First-principles data

[r2SCAN+D3(BJ)] C5H3I2N in Fmm2: cell volume V (44 atoms) = 709.2 Å³, volume per atom = 16.12 Å³
[hybrid DFT (HSE06)] Ca2AgPt3 in R-3m: cell volume V (hexagonal axes) = 349.5 Å³, number of atoms in the cell = 18
[DFT (r2SCAN)] SbAuF6 in Fm-3m: cell volume V = 658.8 Å³, number of formula units Z = 4
[PET-OMat-S (machine-learned potential)] LiMg2Hf3Ir6 in Immm: cell volume V = 382.9 Å³, number of atoms in the cell = 24
[SCAN+rVV10] SrCaSn2O6 in P4/mmm: cell volume V = 131.3 Å³, number of formula units Z = 1, volume per atom = 13.13 Å³
[r2SCAN+U] Cs3RbPu2Br9 in C2/m: cell volume V (Z = 2) = 1350 Å³, volume per atom = 45.00 Å³
[DFT (PBEsol)] La3Rh2In2Ga in Amm2: cell volume V = 384.1 Å³, number of formula units Z = 2, volume per atom = 24.01 Å³
[rev-vdW-DF2] PtPdSe2S2 in C2/m: cell volume V (Z = 2) = 254.4 Å³
[PET-MAD-S 1.6 (machine-learned potential)] CsRbPtI6 in F-43m: cell volume V = 1491 Å³, number of atoms in the cell = 36, volume per atom = 41.42 Å³
[DFT (r2SCAN)] ScPdCu in I4mm: cell volume V (6 atoms) = 94.99 Å³, volume per atom = 15.83 Å³
[DFT (PBE)] Sc3Ga2N5 in I4/mmm: cell volume V = 218.4 Å³, number of formula units Z = 2
[DFT (PBEsol)] Mg5Ni in P4/mmm: cell volume V = 115.8 Å³, number of formula units Z = 1